formula & symmetry & functional & result \\
\hline
Ti$_{3}$CuAl$_{2}$ & P2/m, No. 10 & DFT-PBE & conventional cell volume (Z = 1) 93.69 Å³ \\
AgGaTe$_{2}$ (silver gallium telluride) & I$\bar{4}$2d, No. 122 & r²SCAN+rVV10 & unit cell volume (Z = 4) 482.2 Å³; volume per atom 30.14 Å³ \\
SrMnO3 & C2221 & r²SCAN+U & unit-cell volume 467.2 Å³; number of formula units Z 8; volume per atom 11.68 Å³ \\
WMoO4 & P-6m2 & PET-MAD-S 1.6+D3(BJ) (machine-learned potential) & unit cell volume 69.61 Å³; number of formula units Z 1 \\
LaNi4Al & P-6m2 & DFT-PBEsol & cell volume 86.75 Å³; number of atoms in the cell 6 \\
Na$_{4}$UO$_{5}$ & I4/m, No. 87 & DFT-PBEsol & cell volume 262.5 Å³; number of formula units Z 2 \\
VWCu$_{2}$ & Cmmm, No. 65 & optB86b-vdW & cell volume (Z = 2) 105.0 Å³ \\
Ag$_{2}$HgP$_{8}$ & P2$_{1}$/c, No. 14 & r²SCAN+rVV10 & unit cell volume 436.0 Å³; number of atoms in the cell 22; volume per atom 19.82 Å³ \\
Cr$_{3}$Ir$_{4}$O$_{14}$ & P4$_{2}$/mnm, No. 136 & r²SCAN+U & conventional cell volume (42 atoms) 431.3 Å³ \\
AgAlSiSe$_{4}$ & I$\bar{4}$, No. 82 & r²SCAN+rVV10 & unit cell volume 340.5 Å³; number of atoms in the cell 14 \\
Hf$_{3}$ZrMo$_{2}$Ge$_{4}$ & Amm2, No. 38 & DFT-r2SCAN & conventional cell volume 348.7 Å³; number of atoms in the cell 20; volume per atom 17.44 Å³ \\
Cd2GeSe4 & I-4 & DFT-HSE06 & unit cell volume (Z = 2) 383.9 Å³ \\